First-principles data

Compound & Space group & Case & expt. & Theory & Remark & Result \\
\hline
tetragonal Cr2MnAl & #99 & - & - & DFT-r2SCAN & - & average QTAIM charge of Cr -0.06 e; average QTAIM charge of Mn -0.45 e; average QTAIM charge of Al 0.57 e \\
rhombohedral Sc3Hf4TiN8 & #166 & - & - & DFT-r2SCAN & - & d_NN(Hf–N) 2.23 angstrom; d_NN(Ti–N) 2.23 angstrom; d_NN(Sc–N) 2.25 angstrom \\
monoclinic NaTlMg2Cl8 & #10 & - & - & DFT-r2SCAN & - & effective hole mass 14° away from the [101] direction 2.5 m_e; effective hole mass 11° away from the [10−1] direction 7.5 m_e; effective mass of holes in the b direction 11 m_e \\
MnRhGa & P3m1 & - & - & DFT-r2SCAN & - & volume per atom 13.8 A^3/atom \\
trigonal CrMoN2 & #164 & - & - & PET-OMat-S (machine-learned potential) & without LO-TO splitting & highest-frequency Γ mode without LO–TO splitting 604 1/cm \\
orthorhombic CoB & #62 & - & - & r2SCANh & - & formation energy -0.14 eV per atom \\
Co2GaAl & P4/mmm & - & - & DFT-r2SCAN & - & imaginary part of the interband dielectric function at 0.5 eV 21; imaginary part of the interband dielectric function at 0.75 eV 20; imaginary part of the interband dielectric function at 1 eV 22; imaginary part of the interband dielectric function at 1.25 eV 22; imaginary part of the interband dielectric function at 1.5 eV 20; imaginary part of the interband dielectric function at 2 eV 21 \\
monoclinic InGaZnO4 & #10 & complex formed by a Si atom occupying a Ga lattice site and F at an interstitial site, ordered alloy structure & - & PBE0 & Si_Ga–F_i can rearrange into a lower defect; F_i can rearrange into a lower defect & E_bind (Si_Ga (q = +1) + F_i (q = 0) ⇌ (Si_Ga-F_i) (q = +1), positive = bound) 0.02 eV \\
hexagonal SrCu2Al & #194 & - & - & DFT-r2SCAN & - & density 4.742 g/cc; mean distance to the closest neighbouring atom 2.617 angstrom; a-axis length 4.266 angstrom; c-axis length 10.74 angstrom; avg. NN distance at the Sr site (14 neighbors) 3.453 angstrom \\
antiperovskite Na3OCl & - & p-type transport & - & r2SCAN + SOC & The holes are so heavy that they may hop rather than move in bands, which the calculation assumes & thermoelectric power at 300 K and a carrier density of 1e+18 cm⁻³ 817 uV/K; thermoelectric power at 300 K and a carrier density of 1e+19 cm⁻³ 619 uV/K; thermoelectric power at 300 K and a carrier density of 1e+20 cm⁻³ 423 uV/K; thermoelectric power at 300 K and a carrier density of 1e+21 cm⁻³ 241 uV/K \\
monoclinic C8H14CuN4O8 & #14 & - & - & r2SCAN+rVV10 & - & 3d orbital population per Cu atom (occupied states) 9.2; band center ε_3d − E_VBM of occupied Cu states -2.00 eV; 2p orbital population per C atom (occupied states) 2.6; band center ε_2p − E_VBM of occupied C states -5.45 eV; 2p orbital population per O atom (occupied states) 4.9; band center ε_2p − E_VBM of occupied O states -3.93 eV \\
Ba3AlS4Br & Pnma & - & - & r2SCAN and r2SCAN+rVV10 & - & highest infrared-active longitudinal optical mode frequency 517 1/cm \\
bcc Fe & Im-3m & - & saturation moment per atom = 2.22 μB (ground state) & DFT-r2SCAN & - & total magnetic moment per atom 2.65 μB/atom \\
tetragonal BaPtSb & #109 & - & - & r2SCAN+rVV10 & - & volume per atom 28.7 A^3/atom \\
monoclinic Ni3IrO5 & #6 & - & - & r2SCAN+U & - & formation energy -1.12 eV per atom \\
Sr4Mg4SnGe3 & Pm & - & - & DFT-HSE06 & doubtful: it includes the strain energy of another functional's geometry & formation energy -0.59 eV per atom \\
orthorhombic BaMn2O4(O2)2 & #70 & - & - & DFT-r2SCAN & - & ΔE to next VB (same spin) 0.00 eV \\
Nb2Sn3S10 & C2/m & +4.5% shear strain between [010] and [100] & - & PET-OMat-S+D3(BJ) (machine-learned potential) & - & ΔE vs. the undeformed cell 4.930 meV atom⁻¹; shear stress component 1.899 GPa \\
hexagonal Hf4GaAsN2(11-20) surface & #187 & 8.2 Å thick film & - & r2SCAN+SOC & doubtful: it includes the strain energy of another functional's geometry & γ_surf 1.83 J/m2 \\
Y2IrGa3 & P63/mmc & - & - & MACE-MPA-0 (machine-learned potential) & - & volume per atom 18.6 A^3/atom \\
orthorhombic YbRuB4 & #55 & - & - & DFT-r2SCAN & - & electric field gradient (EFG) V_zz at ruthenium nuclei 4.00 ×10²¹ V/m²; (V_xx − V_yy)/V_zz at the Ru site 0.31; size of the Ru NMR quadrupolar coupling C_Q 44.5 MHz; highest Ru NQR frequency 13.1 MHz \\
Ti2Cu3 & Cmcm & +1.5% shear strain between [001] and [100] & - & PBEsol+DMFT & - & largest long-lived d-shell local moment in the paramagnetic state 0.427 μ_B; largest instantaneous d-shell magnetic moment 1.715 μ_B; quasi-particle mass in units of the bare band mass 1.396 \\
monoclinic Ag2In2TeS3 & #5 & temperature: 300 & - & Boltzmann equation in the hybrid HSE06 & - & average lattice thermal conductivity at 300 K from the Boltzmann transport equation (HSE06) 1.24 W m⁻¹ K⁻¹; smallest principal value of the HSE06 BTE lattice thermal conductivity tensor at 300 K 1.08 W m⁻¹ K⁻¹; lattice thermal conductivity anisotropy ratio κ_max/κ_min at 300 K (BTE, HSE06) 1.29; mean ratio of phonon linewidth to phonon frequency at 300 K from the Boltzmann equation with HSE06 force constants 3.53 %; ratio of coherences' conductivity κ_C to total lattice thermal conductivity at 300 K (Boltzmann equation, HSE06) 6.99 % \\
SbS2 & C2/m & S vacancy, site 4i at 0.49 0 0.68, in the growth that favours it most & - & r2SCAN+rVV10 with HSE06 band edges & further charges may be stable & E_form at the VBM (q = +2) 0.61 eV; E_form at the VBM (q = +1) 0.34 eV; E_form at the VBM (q = 0) 0.54 eV; E_form at the VBM (q = -2) 1.95 eV \\
tetragonal Mg3Zn2 & #136 & - & - & DFT-r2SCAN & - & average volume of magnesium atoms by Bader partitioning 8.6 Å³; average volume of zinc atoms by Bader partitioning 33.8 Å³ \\
orthorhombic Mn3Pt4Cu & #47 & - & - & r2SCAN + SOC & - & spin magnetization 0.46 T \\
Pb2AlTaO6 & Fm-3m & (100) surface & - & DFT-r2SCAN & - & surface ionization potential (IP) 5.55 eV \\
monoclinic Nb2WSe2S4 & #8 & - & - & r2SCAN+rVV10 & - & elastic tensor component C44 10.4 GPa; elastic tensor component C55 10.3 GPa; elastic tensor component C66 68.9 GPa; elastic tensor component C15 -0.9 GPa; elastic tensor component C25 0.9 GPa; elastic tensor component C35 -0.2 GPa \\
cubic MnGa4 & #229 & - & - & revPBE+D3 & - & formation energy -0.18 eV per atom \\
tetragonal MgZnS2 & #115 & - & - & r2SCAN+rVV10 & without LO-TO splitting & highest-frequency Γ mode without LO–TO splitting 359 1/cm \\
alpha-Sn & #227 & +6.75% [110]/[001] shear strain & unstrained Sn (α (gray tin), Fd-3m): band gap = 0.0 eV (zero-gap) & MS1 & - & computed electronic band gap 0.00 eV \\
amorphous Si45Y35B20 oxide & - & - & - & r2SCAN+rVV10 & a learned potential made the glass & high-frequency dielectric constant 2.88; static permittivity ε_s 9.23 \\